Computed values

Compound  Symmetry  Theory  Energy above the convex hull [meV per atom]  Crystallographic density Dx [g cm⁻³]
Na3Sc3MoO8  C2/m  r2SCAN+U  46  3.81